Computed values

Compound & Symmetry & Method & Remark & Result \\
\hline
Nb$_{5}$S$_{8}$ & P312, #149 & r2SCAN+rVV10 & the magnetic order is undecided & magnetic moment 0.38 μB per formula unit \\
Ni$_{2}$CaO$_{5}$ & Pmmn, #59 & N12 & other calculations of this phase find no net moment & net moment 1.75 μB/formula unit \\
PtOs$_{2}$W$_{2}$ & Cmcm, #63 & r2SCAN meta-GGA & - & total spin moment 0.00 μB per formula unit \\
CoPt$_{2}$Ni & P4/mmm, #123 & OFR2 & - & total magnetic moment 3.52 μB per formula unit \\
Mo$_{3}$WSe$_{2}$S$_{6}$ & P$\bar{6}$m2, #187 & HSE06+D3 & - & magnetic moment 0.00 μB per formula unit \\
Lu5YCu4 & P4/mmm & r2SCAN meta-GGA & the magnetic order is undecided & magnetic moment 0.00 μB/formula unit \\
La$_{4}$KAsTe$_{4}$ & R$\bar{3}$m, #166 & r2SCAN meta-GGA & - & net moment per formula unit 0.00 μB \\
BePaGe & P6$_{3}$/mmc, #194 & r2SCAN meta-GGA & the magnetic order is undecided & net magnetic moment 0.8 μB/formula unit \\